Computed values

[r²SCAN+U] Cu3HgMnSbO6 in C2: unit cell volume (Z = 2) = 319.0 Å³, volume per atom = 13.29 Å³
[DFT (r2SCAN)] HfO4Zr in P-4m2, No. 115: unit cell volume = 67.20 Å³, number of atoms in the cell = 6